DFT results

At the r2SCAN level, Os5Y2P2 in P4/mmm, #123 shows a mass density of 13.59 g/cm^3, a formation energy with respect to competing phases of 536 meV/atom, a cohesive energy of the solid of 6.48 eV per atom and a density of states at the Fermi level of 0.79 per eV per atom. At the r2SCAN level, MgSnN2 in I41/amd shows a mass density of 6.365 g/cm^3, a mean nearest-neighbour distance of 2.176 Å, a lattice parameter a of 4.459 Å, a unit-cell parameter c of 8.975 Å and an average nearest-neighbor distance at the 6-coordinate Sn site of 2.207 Å. At the r2SCAN level, BeB2 in R-3m shows a mass density of 2.52 g/cm^3, a cohesive energy of the solid of 5.33 eV per atom and a density of states at the Fermi level of 0.001 per eV per atom. As measured, BeB2 (phase not stated) has a density of 2.42 g/cm³ (pycnometry). At the r2SCAN+rVV10 level, ZrPb2O5 in P2_1/c, #14 shows a mass density of 8.58 g/cm^3, a formation energy with respect to competing phases of 37 meV/atom and a cohesive energy of the solid of 5.41 eV per atom. According to r2SCAN+rVV10, Zr3Se5 in C2/m, #12 has a mass density of 5.80 g/cm^3, a formation energy with respect to competing phases of 4 meV/atom, a cohesive energy of the solid of 5.52 eV per atom and a density of states at the Fermi level of 0.37 per eV per atom. At the r2SCAN+rVV10 level, PbCsPSe4 in Pnma, #62 (remark: elastically unstable) shows a mass density of 5.24 g/cm^3. Experimentally, it has a density of 5.226 g/cm³ (orthorhombic, calculated from X-ray cell). According to r2SCAN, Y4Rh7As6 in Im-3m has a mass density of 8.67 g/cm^3, a formation energy with respect to competing phases of 8 meV/atom, a cohesive energy of the solid of 5.32 eV per atom and a density of states at the Fermi level of 0.40 per eV per atom. At the r2SCAN level, Ag2Se in Pnma, #62 shows a mass density of 8.00 g/cm^3, a formation energy with respect to competing phases of 9 meV/atom and a cohesive energy of the solid of 2.88 eV per atom. As measured, Ag2Se (P212121) has a density of 8.216 g/cm³ (288 K) and a cohesive energy of 2.91 eV per atom (heats of formation). At the r2SCAN level, RuMo5 in P4/mmm, #123 shows a mass density of 10.42 g/cm^3, a mean nearest-neighbour distance of 2.700 Å, a lattice parameter a of 3.138 Å, a unit-cell parameter c of 9.396 Å and a Mo-site bond distance averaged over the first neighbor shell of 2.811 Å. At the r2SCANh level, Mg2Ba in P6_3/mmc, #194 shows a mass density of 3.03 g/cm^3. At the r2SCAN level, Zn7CaO12 in Im-3, #204 (+1% (001) biaxial strain) shows a mass density of 5.533 g/cm^3, a mean nearest-neighbour distance of 1.953 Å, a shortest bond length from Zn to its first coordination sphere of 1.895 Å, a d_max from Zn to its first coordination shell of 2.018 Å and an out-of-plane strain normal to (001) of -1.131 %. According to r2SCAN, Co9Se8 in Fm-3m, #225 has a mass density of 6.82 g/cm^3, a formation energy with respect to competing phases of 88 meV/atom, a cohesive energy of the solid of 3.89 eV per atom and a density of states at the Fermi level of 0.53 per eV per atom. According to r2SCAN+rVV10, RuNi3Sb3 in P2_1/c, #14 has a mass density of 9.43 g/cm^3, a formation energy with respect to competing phases of 38 meV/atom, a cohesive energy of the solid of 4.45 eV per atom and a density of states at the Fermi level of 0.49 per eV per atom. According to r2SCAN, TiNbMn2 in Fm-3m has a mass density of 7.60 g/cm^3, a cohesive energy of the solid of 4.46 eV per atom and a density of states at the Fermi level of 0.48 per eV per atom. According to r2SCAN, FeTaSi in Pnma, #62 has a mass density of 10.75 g/cm^3, a formation energy with respect to competing phases of -63 meV/atom, a cohesive energy of the solid of 6.29 eV per atom and a density of states at the Fermi level of 0.57 per eV per atom. According to r2SCAN+rVV10, (CH6N3)(C3H2O5N5)·H2O in P-1, #2 has a mass density of 1.85 g/cm^3, a formation energy with respect to competing phases of 311 meV/atom and a cohesive energy of the solid of 4.30 eV per atom. According to r2SCAN, BaCa2Cu in Cmcm has a mass density of 3.08 g/cm^3. At the r2SCAN level, Ta3MgN4 in P6_3/mmc, #194 shows a mass density of 12.31 g/cm^3, a formation energy with respect to competing phases of 77 meV/atom, a cohesive energy of the solid of 6.91 eV per atom and a density of states at the Fermi level of 0.39 per eV per atom. At the r2SCAN level, Fe-Co-Nb-Si metallic glass (37 at.% Co, 12 at.% Nb and 7 at.% Si, balance Fe) (remark: a learned potential made the glass; some cells are partly ordered) shows a ρ of 8.03 g/cm^3. According to HSE06, Rb2KTlBr4 in P2/m has a mass density of 3.801 g/cm^3, a mean nearest-neighbour distance of 3.395 Å, a lattice parameter a of 8.376 Å, a length of lattice vector b of 4.840 Å, a unit-cell parameter c of 8.387 Å and a cell angle beta (conventional cell) of 109.4 °. According to r2SCAN+rVV10, Nb3Se2 in I4/mmm, #139 has a mass density of 7.42 g/cm^3, a formation energy with respect to competing phases of 22 meV/atom, a cohesive energy of the solid of 5.87 eV per atom and a density of states at the Fermi level of 0.37 per eV per atom. According to r2SCAN, Sc2Rh5ZnB2 in P4/mbm has a mass density of 8.78 g/cm^3, a formation energy with respect to competing phases of -95 meV/atom, a cohesive energy of the solid of 5.78 eV per atom and a density of states at the Fermi level of 0.45 per eV per atom. According to a learned potential, a-Te-Si-Ga (14 at.% Si and 6 at.% Ga, balance Te) has a ρ of 5.058 g/cm^3, a number density (ρN) of 27.643 atoms/nm³ and a mean coordination number (MCN) of 2.572. According to r2SCAN, Ga2Au2Mg3 in Cmmm, #65 (remark: elastically unstable) has a mass density of 8.05 g/cm^3.